First-principles data

With r2SCAN+DMFT at 600 K, we obtain for Mn2F5 (No. 2) (double counting: following, bands: r2scan, kelvin: 600) a proportion of the DMFT states at the poorer bandgap edge belonging to one kind of magnetic ion of 84 %.